H6O6P3Yb (#12) by r2SCAN+rVV10 shifted to the HSE06 gap => zero-frequency electronic refractive index 1.54, clamped-ion dielectric permittivity ε(∞) 2.38, 589 nm refractive index 1.55, zero-frequency electronic birefringence Δn(0) 0.030, birefringence (λ = 589 nm) 0.031, constringence 81